{"formula": "C6H10NO5P", "sg": "P-1", "xc": "r2SCAN+rVV10 shifted to the HSE06 gap", "refractive index in the long-wavelength limit": 1.67, "ε∞": 2.78, "RI at 589 nm": 1.69, "long-wavelength refractive-index anisotropy": 0.258, "birefringence at 589 nm": 0.284, "reciprocal dispersive power": 35}
{"formula": "KRbTe", "sg": "Pnma, orthorhombic", "xc": "r2SCAN+rVV10 shifted to the HSE06 gap", "refractive index in the long-wavelength limit": 1.98, "ε∞": 3.91, "RI at 589 nm": 2.11, "long-wavelength refractive-index anisotropy": 0.018, "birefringence at 589 nm": 0.024, "reciprocal dispersive power": 8.8}
{"formula": "NaFeZr2F11", "sg": "C2/m", "xc": "r2SCAN+U shifted to the HSE06 gap", "refractive index in the long-wavelength limit": 1.50, "ε∞": 2.24, "RI at 589 nm": 1.51, "long-wavelength refractive-index anisotropy": 0.025, "birefringence at 589 nm": 0.027, "reciprocal dispersive power": 61}
{"formula": "Ag2InF5", "sg": "Pnma", "xc": "r2SCAN shifted to the HSE06 gap", "refractive index in the long-wavelength limit": 1.68, "ε∞": 2.81, "RI at 589 nm": 1.70, "long-wavelength refractive-index anisotropy": 0.009, "birefringence at 589 nm": 0.010, "reciprocal dispersive power": 39}
{"formula": "Mg2Cs2S3", "sg": "C2/m, monoclinic", "xc": "r2SCAN+rVV10 shifted to the HSE06 gap", "refractive index in the long-wavelength limit": 1.94, "ε∞": 3.75, "RI at 589 nm": 2.00, "long-wavelength refractive-index anisotropy": 0.024, "birefringence at 589 nm": 0.023, "reciprocal dispersive power": 22}
{"formula": "SnMg2Cs3Cl9", "sg": "P-3m1, trigonal", "xc": "r2SCAN+rVV10 shifted to the HSE06 gap", "refractive index in the long-wavelength limit": 1.82, "ε∞": 3.30, "RI at 589 nm": 1.86, "long-wavelength refractive-index anisotropy": 0.004, "birefringence at 589 nm": 0.003, "reciprocal dispersive power": 26}
{"formula": "PuSc3Li4S8", "sg": "R-3m, rhombohedral", "xc": "r2SCAN shifted to the HSE06 gap", "refractive index in the long-wavelength limit": 2.48, "ε∞": 6.17, "RI at 589 nm": 2.82, "long-wavelength refractive-index anisotropy": 0.249, "birefringence at 589 nm": 0.752, "optical absorption edge at 1 μm⁻¹ (direct transitions only) [eV]": 1.82}
{"formula": "ordered K0.5Na1.5AgAs", "sg": "Pm, monoclinic", "xc": "r2SCAN shifted to the HSE06 gap", "refractive index in the long-wavelength limit": 2.93, "ε∞": 8.58, "RI at 589 nm": 3.63, "long-wavelength refractive-index anisotropy": 0.650, "birefringence at 589 nm": 1.079, "optical absorption edge at 1 μm⁻¹ (direct transitions only) [eV]": 1.70}
{"formula": "K2TlBiF6", "sg": "R3", "xc": "r2SCAN shifted to the HSE06 gap", "refractive index in the long-wavelength limit": 1.62, "ε∞": 2.61, "RI at 589 nm": 1.64, "long-wavelength refractive-index anisotropy": 0.006, "birefringence at 589 nm": 0.006, "reciprocal dispersive power": 33}
{"formula": "C12H18Cl2N2O2", "sg": "P-1", "xc": "r2SCAN+rVV10 shifted to the HSE06 gap", "refractive index in the long-wavelength limit": 1.72, "ε∞": 2.97, "RI at 589 nm": 1.76, "long-wavelength refractive-index anisotropy": 0.274, "birefringence at 589 nm": 0.303, "reciprocal dispersive power": 27}
{"formula": "Bi2Pb3S6", "sg": "C2/m, monoclinic", "xc": "r2SCAN+rVV10 shifted to the HSE06 gap", "refractive index in the long-wavelength limit": 3.53, "ε∞": 12.5, "RI at 589 nm": 4.52, "long-wavelength refractive-index anisotropy": 0.379, "birefringence at 589 nm": 0.897, "optical absorption edge at 1 μm⁻¹ (direct transitions only) [eV]": 1.60}
{"formula": "Li2MgBr4", "sg": "Cmmm", "xc": "r2SCAN shifted to the HSE06 gap", "refractive index in the long-wavelength limit": 1.81, "ε∞": 3.28, "RI at 589 nm": 1.84, "long-wavelength refractive-index anisotropy": 0.010, "birefringence at 589 nm": 0.011, "reciprocal dispersive power": 38}